{"compound": "BeCl2", "space_group": "P-3m1", "system": "sheet, 3 layers", "method": "MACE-MPA-0+D3(BJ) (machine-learned potential)", "cleaving energy [J/m^2]": 0.24}